Computed values

Crystal; Space group; Method; Result
V4PdPt; P2/m; PET-OMat-S (machine-learned potential); "volume of the conventional unit cell (Z = 1) 84.34 Å³; volume per atom 14.06 Å³"
orthorhombic Cs2Pt3Se4; Fmmm, orthorhombic; DFT-r2SCAN; "volume of the conventional unit cell 1079 Å³; number of formula units Z 4"